Computed values

Task: estimate the DFT (PBEsol) result for Cu₂HgSiSeS₂Te (Cm, monoclinic) (-1.5% uniaxial strain along [100]).
Answer: lowest optical phonon at the zone centre (negative if imaginary) 24.90 cm⁻¹

Q: What does GW (G₀W₀@PBE) give for RbBrCl₂ (R3̄m, rhombohedral) (-2% biaxial strain in the (0001) plane)?
A: The theoretical smallest direct gap is 5.221 eV.